DFT results

Calculations on Na2NdBiTe4 (space group P2/m) with r2SCAN+rVV10 shifted to the HSE06 gap yield a refractive index at 589 nm (nearly perpendicular to the ab plane) of 3.46, a refractive index at 589 nm (at 6° from a) of 3.87 and a refractive index at 589 nm (along b) of 4.15.

With r2SCAN+rVV10 shifted to the HSE06 gap, we obtain for Cd4Te3S (space group Pmm2) a refractive index at 589 nm (along a) of 2.80, a refractive index at 589 nm (along b) of 2.88 and a refractive index at 589 nm (along c) of 2.89.

With r2SCAN shifted to the HSE06 gap + SOC, we obtain for Na2CaI2Br2 (space group C2/m) a refractive index at 589 nm (along b) of 1.83, a refractive index at 589 nm (at 12° from a) of 1.83 and a refractive index at 589 nm (at 36° from c) of 1.90.

With r2SCAN+rVV10 shifted to the HSE06 gap, we obtain for YPSe4 (space group P21/c) a refractive index at 589 nm (perpendicular to the bc plane) of 2.59, a refractive index at 589 nm (along b) of 2.75 and a refractive index at 589 nm (along c) of 2.84.

With r2SCAN shifted to the HSE06 gap, we obtain for KLiCrO4 (space group Pna21) a refractive index at 589 nm (along a) of 1.91, a refractive index at 589 nm (along b) of 1.92 and a refractive index at 589 nm (along c) of 1.91.

Calculations on AgIn(SeO4)2 (space group C2/m) with r2SCAN shifted to the HSE06 gap yield a refractive index at 589 nm (along b) of 1.81, a refractive index at 589 nm (at 36° from a) of 1.81 and a refractive index at 589 nm (at 36° from c) of 1.88.

With r2SCAN+rVV10 shifted to the HSE06 gap, we obtain for KAlBr6 (space group P1) a refractive index at 589 nm (at 27° from c) of 1.70, a refractive index at 589 nm (at 31° from b) of 1.73 and a refractive index at 589 nm (at 43° from a) of 2.33.

Calculations on K6Ti2OS6 (space group P21/c) with r2SCAN+rVV10 shifted to the HSE06 gap yield a refractive index at 589 nm (along b) of 1.99, a refractive index at 589 nm (at 14° from a) of 2.00 and a refractive index at 589 nm (at 29° from c) of 2.07.

With r2SCAN+rVV10 shifted to the HSE06 gap, we obtain for Cs2AgAlCl6 (space group P-3m1) a refractive index at 589 nm (across c) of 1.75 and a refractive index at 589 nm (along c) of 1.78.

Calculations on CaNiP4O12 (space group C2/c) with r2SCAN+U shifted to the HSE06 gap yield a refractive index at 589 nm (at 45° from a) of 1.60, a refractive index at 589 nm (along b) of 1.61 and a refractive index at 589 nm (at 17° from c) of 1.62.

Calculations on Cs3U2SCl10 (space group I4/mmm) with r2SCAN+U shifted to the HSE06 gap yield a refractive index at 589 nm (across c) of 1.81 and a refractive index at 589 nm (along c) of 1.50.

Calculations on Cs2HgFeBr6 (space group I4/mmm) with r2SCAN+U+rVV10 shifted to the HSE06 gap yield a refractive index at 589 nm (across c) of 2.06 and a refractive index at 589 nm (along c) of 2.63.

With r2SCAN+rVV10 shifted to the HSE06 gap, we obtain for C22H14N8O14 (space group P-1) a refractive index at 589 nm (at 37° from c) of 1.64, a refractive index at 589 nm (at 32° from b) of 2.26 and a refractive index at 589 nm (at 56° from c) of 2.38.

Calculations on C12H15N3S2 (space group Cc) with r2SCAN+rVV10 shifted to the HSE06 gap yield a refractive index at 589 nm (at 53° from a) of 1.77, a refractive index at 589 nm (along b) of 1.81 and a refractive index at 589 nm (at 35° from c) of 2.08.

Calculations on TbP5O14 (space group P21/c) with r2SCAN shifted to the HSE06 gap yield a refractive index at 589 nm (at 26° from c) of 1.61, a refractive index at 589 nm (at 26° from a) of 1.62 and a refractive index at 589 nm (along b) of 1.64.

With r2SCAN+rVV10 shifted to the HSE06 gap, we obtain for K2AuAt (space group P21/m) a refractive index at 589 nm (at 3° from c) of 2.27, a refractive index at 589 nm (nearly perpendicular to the bc plane) of 2.51 and a refractive index at 589 nm (along b) of 3.51.

Calculations on Y2WO4(TeO3)2 (space group C2/c) with r2SCAN shifted to the HSE06 gap yield a refractive index at 589 nm (along b) of 2.14, a refractive index at 589 nm (at 3° from a) of 2.16 and a refractive index at 589 nm (nearly perpendicular to the ab plane) of 2.22.

With r2SCAN+rVV10 shifted to the HSE06 gap, we obtain for CoTaS4 (space group Pmn21) a refractive index at 589 nm (along a) of 4.67, a refractive index at 589 nm (along b) of 4.29 and a refractive index at 589 nm (along c) of 3.05.

Calculations on Bi2CmO4I (space group P4/mmm) with r2SCAN shifted to the HSE06 gap yield a refractive index at 589 nm (across c) of 2.51 and a refractive index at 589 nm (along c) of 2.39.

Calculations on C14H13BClF2N3O (space group P-1) with r2SCAN+rVV10 shifted to the HSE06 gap yield a refractive index at 589 nm (at 47° from b) of 1.57, a refractive index at 589 nm (at 23° from a) of 1.90 and a refractive index at 589 nm (at 40° from c) of 3.63.

Calculations on PbB4O7 (lead tetraborate) (space group Pmn21) with r2SCAN shifted to the HSE06 gap + SOC yield a refractive index at 589 nm (along a) of 1.94, a refractive index at 589 nm (along b) of 1.95 and a refractive index at 589 nm (along c) of 1.94. In experiments on it, the refractive index is 1.935 (at 589 nm, higher of two listed indices).

With r2SCAN shifted to the HSE06 gap, we obtain for RbYbZrF7 (space group Cmcm) a refractive index at 589 nm (along a) of 1.81, a refractive index at 589 nm (along b) of 2.43 and a refractive index at 589 nm (along c) of 2.32.

Calculations on Ca2CeHfAs4 (space group P2/m) with r2SCAN shifted to the HSE06 gap yield a refractive index at 589 nm (along a) of 3.14, a refractive index at 589 nm (along b) of 3.37 and a refractive index at 589 nm (perpendicular to the ab plane) of 3.34.

With r2SCAN+rVV10 shifted to the HSE06 gap, we obtain for C17H9Cl2NO3Zn (space group P-1) a refractive index at 589 nm (at 37° from a) of 1.67, a refractive index at 589 nm (at 46° from c) of 2.42 and a refractive index at 589 nm (at 31° from b) of 2.92.